{"formula": "Li3In2", "sg": "R-3m", "xc": "GGA-PBEsol", "volume of the conventional unit cell (hexagonal axes, Z = 3) [Å³]": 276.5}
{"formula": "TiRhCoCd", "sg": "F-43m", "xc": "r²SCAN", "unit cell volume [Å³]": 230.4, "number of atoms in the cell": 16, "volume per atom [Å³]": 14.40}
{"formula": "Ca2YBiO6", "sg": "P21/c", "xc": "r²SCAN", "cell volume [Å³]": 275.8, "number of atoms in the cell": 20, "volume per atom [Å³]": 13.79}
{"formula": "carbon (C)", "sg": "Fmmm", "xc": "DFT-LDA", "cell volume (8 atoms) [Å³]": 69.64}
{"formula": "sodium beryllate (Na2BeO2)", "sg": "Ibam", "xc": "r²SCAN", "cell volume (Z = 4) [Å³]": 202.8}
{"formula": "CaAgAs", "sg": "Pnma", "xc": "r²SCAN+rVV10", "cell volume V [Å³]": 253.6, "number of atoms in the cell": 12}
{"formula": "YCuTeSe", "sg": "Pnma", "xc": "r²SCAN", "volume of the conventional unit cell [Å³]": 415.4, "number of formula units Z": 4, "volume per atom [Å³]": 25.96}
{"formula": "CuMg2InSe4", "sg": "Cm", "xc": "r²SCAN+rVV10", "unit cell volume (16 atoms) [Å³]": 402.1}
{"formula": "beta-quartz germanium oxide", "sg": "P6222", "xc": "DFT-LDA", "unit cell volume (Z = 3) [Å³]": 144.9}
{"formula": "AsP", "sg": "P-3m1", "xc": "DFT-LDA", "remark": "doubtful: it relaxed to a cell whose proportions differ from the given one's by over 8%", "cell volume V (Z = 2) [Å³]": 81.05}
{"formula": "cuprous iodide (CuI)", "sg": "C2/m", "xc": "PET-OMAD-S+D3(BJ) (machine-learned potential)", "volume of the unit cell [Å³]": 210.8, "number of formula units Z": 4}
{"formula": "MgCu3", "sg": "P63/mmc", "xc": "r²SCAN", "cell volume (8 atoms) [Å³]": 103.8}
{"formula": "BaNd2S4", "sg": "I-42d", "xc": "r²SCAN+rVV10", "cell volume (Z = 4) [Å³]": 684.0}
{"formula": "ordered Sn0.5Ge0.5S", "sg": "Pmc21", "xc": "rev-vdW-DF2", "volume of the unit cell (8 atoms) [Å³]": 181.6, "volume per atom [Å³]": 22.70}
{"formula": "Y5ScIr3Pd3", "sg": "Imm2", "xc": "r²SCAN", "unit-cell volume [Å³]": 479.7, "number of formula units Z": 2, "volume per atom [Å³]": 19.99}
{"formula": "Tl2NiMn2O6", "sg": "R-3", "xc": "r²SCAN+U+rVV10", "volume of the conventional unit cell (hexagonal axes) [Å³]": 481.8, "number of atoms in the cell": 33}
{"formula": "Rh3Pt", "sg": "P63/mmc", "xc": "r²SCAN", "conventional cell volume [Å³]": 113.3, "number of atoms in the cell": 8}
{"formula": "C15 YNi2", "xc": "HSE", "cell volume V [Å³]": 362.4, "number of atoms in the cell": 24}
{"formula": "MnAl3Ge", "sg": "Imm2", "xc": "r²SCAN", "unit cell volume (Z = 8) [Å³]": 657.6, "volume per atom [Å³]": 16.44}
{"formula": "La3Tl2", "sg": "Immm", "xc": "HSE", "cell volume (Z = 2) [Å³]": 334.9, "volume per atom [Å³]": 33.49}
{"formula": "AlGaN2", "sg": "R-3m", "xc": "r²SCAN", "unit cell volume (hexagonal axes, 12 atoms) [Å³]": 105.9}
{"formula": "KMg2Cd2P3", "sg": "R-3m", "xc": "r²SCAN+rVV10", "unit cell volume (hexagonal axes, 24 atoms) [Å³]": 562.3, "volume per atom [Å³]": 23.43}
{"formula": "Si2ON2", "sg": "Cmc21", "xc": "r²SCAN", "volume of the conventional unit cell [Å³]": 237.0, "number of formula units Z": 4}
{"formula": "Mg3Te2Se", "sg": "Cc", "xc": "HSEsol", "cell volume (Z = 4) [Å³]": 730.6, "volume per atom [Å³]": 30.44}
{"formula": "CuGeBi", "sg": "F-43m", "xc": "DFT-LDA", "cell volume [Å³]": 250.2, "number of formula units Z": 4}
{"formula": "LiBiO2", "sg": "R-3m", "xc": "BLYP", "volume of the unit cell (hexagonal axes, 12 atoms) [Å³]": 173.6, "volume per atom [Å³]": 14.47}
{"formula": "PbHg2SeTe2", "sg": "Imm2", "xc": "r²SCAN", "unit-cell volume [Å³]": 445.4, "number of atoms in the cell": 12, "volume per atom [Å³]": 37.12}
{"formula": "NbNi5", "sg": "F-43m", "xc": "r²SCAN", "unit-cell volume (Z = 4) [Å³]": 278.6}
{"formula": "ordered Ba1.5Sr1.5SnO", "sg": "R-3m", "xc": "MACE-MPA-0 (machine-learned potential)", "conventional cell volume (hexagonal axes) [Å³]": 910.1, "number of atoms in the cell": 30, "volume per atom [Å³]": 30.34}
{"formula": "LiAlTe2", "sg": "I-42d", "xc": "HSEsol", "volume of the unit cell [Å³]": 467.8, "number of formula units Z": 4}
{"formula": "ordered KI0.5Cl0.5", "sg": "R-3m", "xc": "r²SCAN+rVV10", "cell volume V (hexagonal axes, 12 atoms) [Å³]": 434.6}
{"formula": "YPt2Si2", "sg": "P4/nmm", "xc": "r²SCAN", "unit-cell volume [Å³]": 171.5, "number of atoms in the cell": 10}